{"compound": "wurtzite ZnS", "method": "SCAN", "unit cell volume [Å³]": 77.35, "number of atoms in the cell": 4}
{"compound": "Al2Ga2InSb5", "space_group": "R3m, No. 160", "method": "MACE-MPA-0 (machine-learned potential)", "unit-cell volume (hexagonal axes) [Å³]": 930.7, "number of atoms in the cell": 30, "volume per atom [Å³]": 31.02}
{"compound": "LiY2Sb4", "space_group": "P-4m2, No. 115", "method": "optB88-vdW", "cell volume (Z = 1) [Å³]": 184.8}
{"compound": "WSTe", "space_group": "P6_3mc, No. 186", "method": "PBE+D3(BJ)", "cell volume V [Å³]": 122.5, "number of atoms in the cell": 6}
{"compound": "CuAu3", "space_group": "I4/mmm, No. 139", "method": "r²SCAN+SOC", "cell volume V (Z = 2) [Å³]": 128.1}
{"compound": "RhTi2", "space_group": "I4/mmm, No. 139", "method": "r²SCAN+rVV10", "unit cell volume (6 atoms) [Å³]": 90.54}
{"compound": "LiBiO3", "space_group": "R3c", "method": "DFT (LDA)", "volume of the unit cell (hexagonal axes) [Å³]": 343.2, "number of formula units Z": 6}
{"compound": "SnWSe4", "space_group": "C2/m", "method": "r²SCAN+rVV10", "cell volume [Å³]": 291.2, "number of formula units Z": 2}
{"compound": "Ru2MnHf", "space_group": "P4/mmm, No. 123", "method": "hybrid DFT (HSE06)", "conventional cell volume [Å³]": 61.53, "number of atoms in the cell": 4}
{"compound": "HfAg2Br2Cl4", "space_group": "C2/m, No. 12", "method": "r²SCAN+rVV10", "conventional cell volume (Z = 2) [Å³]": 474.4, "volume per atom [Å³]": 26.35}
{"compound": "BiTbRb2Se4", "space_group": "P2/m, No. 10", "method": "r²SCAN+rVV10", "unit cell volume (8 atoms) [Å³]": 247.8}
{"compound": "ZrCdAu6S6", "space_group": "R3, No. 146", "method": "MACE-MPA-0+D3(BJ) (machine-learned potential)", "unit cell volume (hexagonal axes) [Å³]": 975.1, "number of atoms in the cell": 42}
{"compound": "SnCaI4", "space_group": "C2/m, No. 12", "method": "r²SCAN+rVV10", "volume of the unit cell (12 atoms) [Å³]": 486.6}
{"compound": "GaAgTe2", "space_group": "P2_1/c, No. 14", "method": "hybrid DFT (HSE06)", "unit cell volume [Å³]": 487.6, "number of atoms in the cell": 16}
{"compound": "LiAlSi", "space_group": "P63mc", "method": "DFT-PBEsol", "cell volume (6 atoms) [Å³]": 99.78}
{"compound": "Zn4Cu2Ni3", "space_group": "C2/m, No. 12", "method": "DFT (r2SCAN)", "unit-cell volume [Å³]": 212.2, "number of atoms in the cell": 18}
{"compound": "Cr4Ag3Rb5O16", "space_group": "P-3m1, No. 164", "method": "r²SCAN+rVV10", "conventional cell volume [Å³]": 442.1, "number of atoms in the cell": 28}
{"compound": "ZnCu3", "space_group": "P6_3/mmc, No. 194", "method": "DFT-PBEsol", "volume of the conventional unit cell (Z = 2) [Å³]": 94.48, "volume per atom [Å³]": 11.81}
{"compound": "V2MoO8", "space_group": "Cmm2", "method": "DFT-PBEsol", "unit cell volume (Z = 2) [Å³]": 282.4}
{"compound": "LiBF4", "space_group": "P-43m", "method": "PET-MAD-S 1.6 (machine-learned potential)", "conventional cell volume [Å³]": 58.70, "number of formula units Z": 1}
{"compound": "M-type hexaferrite Fe12BaO19", "method": "HSEsol", "cell volume V (Z = 2) [Å³]": 677.8}
{"compound": "LaAg5Ba2Se5S", "space_group": "Cm, No. 8", "method": "DFT (r2SCAN)", "cell volume (Z = 2) [Å³]": 732.6, "volume per atom [Å³]": 26.17}
{"compound": "Sn2Ti2N", "space_group": "P-3m1, No. 164", "method": "DFT (r2SCAN)", "unit cell volume (Z = 1) [Å³]": 90.50}
{"compound": "FePO4", "space_group": "C2/c, No. 15", "method": "r²SCAN+U", "volume of the unit cell [Å³]": 640.8, "number of atoms in the cell": 48}